According to r2SCAN+rVV10 with HSE06 band edges, P63/mmc BN(0001) on I-42d CuInS2(110), fit 2 has a VBO (BN relative to CuInS2) of -1.44 eV and a CBO (BN relative to CuInS2) of 2.89 eV. At the r2SCAN+rVV10 with HSE06 band edges level, a CsF(100)/YCuO2(11-22) junction shows a VBO (CsF relative to YCuO2) of -3.93 eV and a CBO (CsF relative to YCuO2) of -0.513 eV. At the r2SCAN+rVV10 with HSE06 band edges level, a monoclinic HfZrO4(001) [ferroelectric hafnia (100)]/Ba2ZrS4(001) junction shows a VBO (HfZrO4 relative to Ba2ZrS4) of -2.09 eV and a CBO (HfZrO4 relative to Ba2ZrS4) of 2.26 eV. At the r2SCAN+rVV10 with HSE06 band edges level, an AlInAs2(100) [zincblende (110)]/trigonal GeO2(10-11) junction shows a VBO (AlInAs2 relative to GeO2) of 3.60 eV and a CBO (AlInAs2 relative to GeO2) of -0.43 eV.